* tetragonal AgIn$_{3}$P$_{2}$Te$_{2}$ (space group P$\bar{4}$m2), substitutional N impurity at the Te site: r²SCAN+rVV10 with HSE06 band edges (remark: further charges may be stable) (0/1−) level relative to the valence band maximum 0.35 eV, (0/1−) level's depth below the conduction band minimum 0.37 eV
* Cu4NiSi2S7 (space group P1): DFT-PBEsol N(E) within ~0.4 eV of E$_{F}$ 0.450 states/eV per atom, near-E$_{F}$ spin polarization -17.62 %, maximum atom-resolved spin moment 0.674 μ_B
* orthorhombic AlInMgY (space group Pmmm): DFT-r2SCAN interband imaginary permittivity ε″ at 3 eV 11, interband imaginary permittivity ε″ at 5 eV 8.0
* LaCeSe₂F₂ (space group #99): DFT-r2SCAN ΔH$_{f}$ -3.3 eV atom⁻¹
* trigonal Ba$_{3}$Fe$_{2}$S$_{9}$Sr (space group P3m1): r²SCAN+SOC (remark: not the ground state) N(E) within ~0.4 eV of E$_{F}$ 0.593 states/eV per atom, maximum atom-resolved spin moment 2.950 μ_B, maximum absolute site-resolved orbital moment m$_{orb}$ 0.035 μ_B
* cubic LaMn$_{4}$P$_{12}$ (space group Im$\bar{3}$): DFT-HSE06 calculated band gap E$_{g}$ 0.0 eV
* La2Sr2S3OCl2 (space group Pm): MACE-MPA-0 (machine-learned potential) average volume per atom 37 Å^3/atom
* Ba2InPaS6 (space group P21/c): r²SCAN+rVV10 unsigned quadrupole coupling constant (QCC) of In 23.8 MHz, highest In NQR frequency 3.97 MHz, EFG V$_{zz}$ (Pa) 2.72 ×10²¹ V/m², EFG asymmetry (Pa) 0.44
* PtSi(011) with a Cu(111) overlayer, fit 4: r²SCAN+rVV10 work of separation (WoS) 2.80 J/m², shortest interatomic distance across the interface 2.20 Å, work function difference (Cu minus PtSi) -0.145 eV
* Nb2CuSn (space group P4/mmm): optPBE-vdW N(E) within ~0.2 eV of E$_{F}$ 0.458 states/eV per atom
* monoclinic Fe$_{2}$IrNi$_{2}$ (space group C2/m): DFT-r2SCAN intraband plasma frequency 4.36 eV, Fermi-surface rms average of v$_{F}$ 3.96 ×10⁵ m/s, ρ·λ 12.8 ×10⁻¹⁶ Ω m², minimum unscreened plasma frequency 4.31 eV, largest intraband plasma frequency 4.46 eV, best-axis ρλ 11.5 ×10⁻¹⁶ Ω m²
* orthorhombic Cl$_{4}$Na$_{3}$Tl (space group Pmmm): r²SCAN+rVV10 shifted to the HSE06 gap RI at 589 nm (along a) 1.78, refractive index along the b axis at 589 nm 1.86, refractive index at 589 nm for light polarized along c 1.80
* tetragonal AgAsLi$_{2}$O$_{4}$ (space group I$\bar{4}$2m): r²SCAN shifted to the HSE06 gap direct absorption onset at α = 1 μm⁻¹ 4.13 eV, calculated energy difference ΔE (absorption onset minus band gap) 0.97 eV, direct absorption onset at α = 10 μm⁻¹ 5.83 eV, linear absorption coefficient (direct transitions, 589 nm) 0.00 per μm, ideal solar cell efficiency η (thickness L = 0.5 μm, direct absorption) 0.0 %
* Sr2AuAs (space group Fm-3m), at 300 K: r²SCAN+rVV10 frequency below which phonons contribute 50% of κ$_{L}$ in 100 nm grains 92 cm^-1, frequency below which phonons contribute 90% of κ$_{L}$ in 100 nm grains 132 cm^-1
* SrAg2ZnF8 (space group P-1): DFT-r2SCAN stiffness coefficient c$_{44}$ 24.6 GPa, stiffness coefficient c$_{55}$ 27.8 GPa, stiffness coefficient c$_{66}$ 43.4 GPa, stiffness coefficient c$_{14}$ -1.9 GPa, stiffness coefficient c$_{15}$ -7.0 GPa, stiffness coefficient c$_{16}$ -6.8 GPa
* Ca3GeSe4 (space group P4/mmm), on the lattice of Ca3SnSe4: DFT-HSE06 calculated band gap E$_{g}$ 1.5 eV
* monoclinic F$_{7}$H$_{5}$K$_{2}$ (space group P2$_{1}$/c): DFT-r2SCAN B/G ratio 2.21, longitudinal sound velocity 3.89 km s⁻¹, transverse sound velocity 2.06 km s⁻¹, average elastic wave velocity v$_{m}$ 2.31 km s⁻¹, T$_{Debye}$ 301 K, amorphous limit of the lattice thermal conductivity 0.86 W/(m·K)
* monoclinic Ca$_{2}$GaO$_{6}$V (space group P2$_{1}$/c): DFT-HSE06 calculated direct gap E$_{g}$^dir 3.38 eV, bandgap calculated with spin–orbit coupling (SOC) 3.30 eV
* monoclinic Ag$_{3}$Au$_{2}$Pd$_{4}$ (space group C2/m): DFT-r2SCAN average volume per atom 16 Å^3/atom
* triclinic C$_{15}$H$_{12}$N$_{4}$O (space group P$\bar{1}$): r²SCAN+rVV10 mean Bader charge on carbon atoms 0.28 e, mean Bader charge on hydrogen atoms 0.07 e, mean Bader charge on oxygen atoms -1.17 e, mean Bader charge on nitrogen atoms -0.99 e
* orthorhombic PdZn$_{2}$Zr (space group Cmcm): DFT-r2SCAN intraband plasma frequency 3.84 eV, Fermi-surface rms average of v$_{F}$ 3.62 ×10⁵ m/s, ρ·λ 13.4 ×10⁻¹⁶ Ω m², minimum unscreened plasma frequency 3.73 eV, largest intraband plasma frequency 3.91 eV, best-axis ρλ 12.8 ×10⁻¹⁶ Ω m²
* trigonal Au$_{2}$Li$_{3}$Mg (space group P$\bar{3}$m1), (01$\bar{1}$2) slab: DFT-r2SCAN work function 3.5 eV
* Ag2PdBr2Cl2 (space group Cmce): r²SCAN+rVV10 calculated direct gap E$_{g}$^dir 0.98 eV
* Im-3m Ta(110) on P21/c Pb2O3(100): r²SCAN+rVV10 with HSE06 band edges (remark: this method failed a lab check: a barrier's change between two metals on one substrate) Schottky barrier to the conduction band 0.73 eV, Schottky barrier to the valence band 1.26 eV